Computed values

Ni2Fe2N (P4/mmm)
functional: DFT (PBE)
net magnetisation per formula unit: 5.94 μB

Mn$_2$TlAs$_2$ (I4/mmm)
functional: r2SCAN meta-GGA
magnetic moment per formula unit: 0.00 μB